Calculated properties

formula & symmetry & method & ρ × λ (worst axis) [×10⁻¹⁶ Ω m²] \\
\hline
Zr4SnSe8 & R-3m & r2SCAN+rVV10 & 813 \\